Calculated properties

When BaSrFe₂O₆ (space group #166) is calculated with DFT-r2SCAN, the unit cell volume (hexagonal axes) is 749.4 Å³, the number of formula units Z is 6 and the volume per atom is 12.49 Å³.
When BaSrTi₂O₆ (space group #225) is calculated with DFT (LDA), the unit cell volume (40 atoms) is 477.1 Å³ and the volume per atom is 11.93 Å³.